compound & symmetry & system & theory & remark & result \\
\hline
Cu2BaO2 & I41/amd & permittivity: HSE06 & an optimally tuned hybrid (PBE-based, from HSE06's permittivity) & - & optimally tuned short-range exact-exchange fraction 27.6 %; second central moment of the Wannier function used in the tuning procedure 1.08 Å² \\
olivine-type ErNaGeO4 & - & - & r2SCAN & 4f levels left out & calculated minimum direct energy gap 4.54 eV \\